First-principles data

tetragonal Rb₃TcO₄ (I-42m) (-1% axial strain in the [100] direction) was studied in DFT (r2SCAN), where its cell volume per atom equals 21.0 Å³ per atom.